Compound & Symmetry & Method & Result \\
\hline
YBiO4 & P21/c & r2SCAN meta-GGA & Froehlich coupling parameter of the electron polaron 1.45; electron-polaron binding energy E_b 80 meV; m*_pol (electron) 0.58 m0; hole polaron coupling constant (Froehlich alpha) 4.99; polaron binding energy E_p (holes) 294 meV; average LO phonon energy 54 meV \\
cubic FeS₂ & - & r2SCAN meta-GGA & Froehlich coupling parameter of the electron polaron 0.128; electron-polaron binding energy E_b 6.8 meV; m*_pol (electron) 0.45 m0; average LO phonon energy 53 meV \\
Na₂O₇Si₂Zn₂ & No. 40 & r2SCAN meta-GGA & Froehlich coupling parameter of the electron polaron 2.46; electron-polaron binding energy E_b 146 meV; m*_pol (electron) 0.74 m0; hole polaron coupling constant (Froehlich alpha) 8.13; average LO phonon energy 57 meV \\
AgLaO₄Ti & No. 129 & r2SCAN meta-GGA & Froehlich coupling parameter of the electron polaron 2.29; electron-polaron binding energy E_b 130 meV; m*_pol (electron) 1.2 m0 \\